Calculated properties

Crystal & Space group & System & Method & Result \\
\hline
NbS$_{2}$F$_{2}$ & P$\bar{1}$, No. 2 & nanosheet, 2-layer stack & rVV10 & surface ionization potential (IP) 5.57 eV \\
BiCu$_{2}$Ba$_{2}$As & P$\bar{6}$m2, No. 187 & m/n superlattice, m = 1, n = 1 & DFT-HSE06 & computed band gap 0.00 eV \\
Ta$_{4}$GeC$_{2}$As & P$\bar{6}$m2, No. 187 & - & DFT-r2SCAN & average Bader charge of Ta 1.57 e; average Bader charge of Ge -1.04 e; average Bader charge of C -2.01 e; average Bader charge of As -1.21 e \\
Au$_{2}$Pd$_{2}$Sc & C2/m, No. 12 & - & DFT-r2SCAN & interband ε$_{2}$ averaged over 800–2500 nm 31 \\